First-principles data

Compound, Theory, ΔG_seg (bulk → GB) [eV], ΔE_seg (deepest site) [eV], Volume increase per atom of solute in solid solution [Å^3]
Rh(Ge) alloy at 850 K, r2SCAN meta-GGA, -0.598, -0.888, 0.306